Simulation summary

With rev-vdW-DF2, we obtain for rock salt HfN a unit cell volume (8 atoms) of 92.72 Å³.